Simulation summary

CsKPdH6 (F-43m) by HSE06+BSE -> energy of the lowest bright exciton 3.599 eV, refractive index at 589 nm with excitons 1.977